Calculated properties

C1 Ga1 W2 in R3m | PBEsol | θD from elastic constants: 358.9 K